Computed values

When Mg2SbN3 (space group C2/m) is calculated with r2SCAN, the net moment per formula unit is 0.00 μB.

We ran r2SCAN on Dy2O3 (dysprosium oxide) (space group R-3m) (remark: 4f moments left out) and found that its total moment μ_tot is 0.00 μB per formula unit.

When CaLa2CrO6 (space group R-3) is calculated with LAK (remark: another spin order may be lower), the total moment μ_tot is 2.0 μB per formula unit.

We ran r²SCANh on La8Ag7AuO16 (space group P-1) and found that its net magnetic moment per f.u. is 0.00 Bohr magnetons.

We ran r²SCAN+rVV10 on Ag2Mo2O7 (space group P21) and found that its total spin moment per formula unit is 0.00 μB.

We ran PBE on ThPt2 (space group P6/mmm) and found that its total spin moment is 0.00 μB per formula unit.

When Sb2CrS6 (space group C2/m) is calculated with BEEF-vdW (remark: other calculations of this phase find no net moment), the net magnetic moment is 2.32 μB/formula unit.

When CaSrRu2O6 (space group Imm2) is calculated with r2SCAN (remark: another spin order may be lower), the magnetic moment per formula unit is 4.0 μB.

We ran r²SCAN+U on CuV2O6 (copper metavanadate) (space group C2/c) and found that its magnetic moment is 0.00 μB/formula unit.

We ran r2SCAN on YbBeO2 (space group I-42d) and found that its magnetic moment is 0.00 μB/formula unit.

When Cs2GdYS4 (space group P-3m1) is calculated with r²SCAN+rVV10, the total spin moment per formula unit is 0.00 μB.

We ran r2SCAN on GdNiSn (space group Pnma) and found that its magnetic moment is 0.00 μB/formula unit.